Simulation summary

We ran SevenNet-l3i5+D3(BJ) (machine-learned potential) on SrCa5O6 (C2/m) and found that its unit cell volume is 344.0 Å³ and its number of atoms in the cell is 24. When ThCo₃B (R3̄m) is calculated with r2SCAN, the unit cell volume (hexagonal axes, Z = 3) is 196.5 Å³.